DFT results

[r²SCAN] trigonal Ga6P2NSb3 (P3m1): cell volume V (Z = 1) = 274.6 Å³, volume per atom = 22.88 Å³
[LDA] zinc-blende GaP (F-43m): cell volume V (8 atoms) = 157.7 Å³
[r²SCAN] orthorhombic RbAlSO5H2 (Ama2): cell volume V (40 atoms) = 494.8 Å³, volume per atom = 12.37 Å³
[r²SCAN+rVV10] monoclinic AcCeCs2Se4 (P2/m): cell volume V = 292.7 Å³, number of atoms in the cell = 8
[GFN1-xTB (tight binding)] AlGa5N6 (P31m): cell volume V = 154.2 Å³, number of atoms in the cell = 12
[r²SCAN] cubic LiMoTa2 (Fm-3m): cell volume V (Z = 4) = 259.7 Å³
[rev-vdW-DF2] trigonal Re4S3Se5 (P3m1) (remark: doubtful: it relaxed to a cell whose proportions differ from the given one's by over 8%): cell volume V = 225.7 Å³, number of atoms in the cell = 12
[r²SCAN+rVV10] monoclinic ScCsO2 (C2/c): cell volume V (16 atoms) = 377.6 Å³
[PBE] tetragonal Ga4PAs2Sb (I-42m): cell volume V = 393.9 Å³, number of atoms in the cell = 16
[r²SCAN] tetragonal ZnCuTlS2 (I-4m2): cell volume V = 202.5 Å³, number of formula units Z = 2
[MACE-MPA-0 (machine-learned potential)] trigonal Rb3As5O9 (P31m): cell volume V (Z = 1) = 378.9 Å³
[OFR2] 1T-PtS2: cell volume V (3 atoms) = 57.72 Å³
[TM] tetragonal Ga3In2N5 (I-4m2): cell volume V = 260.4 Å³, number of formula units Z = 2, volume per atom = 13.02 Å³
[SevenNet-0 (machine-learned potential)] high quartz (SiO2): cell volume V (Z = 3) = 126.2 Å³
[rev-vdW-DF2] monoclinic SnGe2S3 (P21/m): cell volume V (Z = 2) = 274.5 Å³
[rev-vdW-DF2] monoclinic PdPtSe4 (P21/c): cell volume V (Z = 2) = 267.4 Å³